Computed values

[HSE06] wurtzite aluminum nitride (space group P6₃mc, No. 186), Hf replacing Al paired with S replacing N (Hf(Al)–S(N)) (remark: shallow levels aren't counted): maximum stable charge = 2 e, lowest charge at which the defect is stable = 0 e
[HSE06] wurtzite gallium(III) nitride, B replacing Ga paired with Mn replacing Ga (B(Ga)–Mn(Ga)) (remark: shallow levels aren't counted): maximum stable charge = 2 e, lowest charge at which the defect is stable = -1 e
[HSE06] ordered Hf₀.₅Zr₀.₅O₂ (space group Pc, No. 7), La replacing Hf paired with Y replacing Hf (La(Hf)–Y(Hf)), alloy in an ordered configuration (remark: the host may rearrange around La_Hf–Y_Hf(+2); shallow levels aren't counted): maximum stable charge = 2 e
[HSE06] zinc-blende gallium(III) arsenide, B replacing Ga paired with an As vacancy (B(Ga)–V(As)) (remark: B_Ga–v_As can rearrange into a lower defect; shallow levels aren't counted): maximum stable charge = 3 e
[HSE06] 4H-silicon carbide, Ge replacing Si paired with a C vacancy (Ge(Si)–V(C)) (remark: shallow levels aren't counted): maximum stable charge = 2 e, lowest charge at which the defect is stable = -2 e
[HSE06] monoclinic hafnia, Lu replacing Hf paired with N replacing O (Lu(Hf)–N(O)) (remark: the host may rearrange around Lu_Hf–N_O(+5); Lu_Hf–N_O(+5) may not be converged; shallow levels aren't counted): maximum stable charge = 5 e
[HSE06] zinc-blende indium(III) phosphide, P-on-In antisite defect paired with a P-on-In antisite defect (P(In)–P(In)) (remark: shallow levels aren't counted): maximum stable charge = 2 e, lowest charge at which the defect is stable = -2 e
[HSE06] IGZO (space group P2/m, No. 10), Al replacing Ga paired with N replacing O (Al(Ga)–N(O)), alloy in an ordered configuration (remark: Al_Ga–N_O(+5) may not be converged; shallow levels aren't counted): maximum stable charge = 5 e
[HSE06] zinc-blende cadmium telluride (space group F-43m, No. 216), Cl replacing Te paired with Cl replacing Te (Cl(Te)–Cl(Te)) (remark: shallow levels aren't counted): maximum stable charge = 2 e
[HSE06] zinc-blende SiGe (space group F-43m), C on Si's site next to a vacancy of Si, an ordered alloy (remark: C_Si–v_Si can rearrange into a lower defect; shallow levels aren't counted): maximum stable charge = 1 e
[HSE06] α-aluminum oxide, Ga replacing Al (Ga(Al)) (remark: shallow levels aren't counted): maximum stable charge = 1 e
[HSE06] germanium-I, vacancy paired with a Li interstitial defect (V(Ge)–Liᵢ) (remark: the atom fills the vacancy; shallow levels aren't counted): maximum stable charge = 0 e, lowest charge at which the defect is stable = -3 e
[HSE06] sinoite (disilicon dinitride oxide), F replacing O paired with an O vacancy (F(O)–V(O)) (remark: shallow levels aren't counted): maximum stable charge = 3 e, lowest charge at which the defect is stable = -2 e
[HSE06] romarchite (stannous oxide), In replacing Sn paired with K replacing Sn (In(Sn)–K(Sn)) (remark: shallow levels aren't counted): maximum stable charge = 0 e, lowest charge at which the defect is stable = -2 e
[HSE06] cubic yttria, Zn replacing Y (Zn(Y)) (remark: the host may rearrange around Zn_Y(+2); shallow levels aren't counted): maximum stable charge = 2 e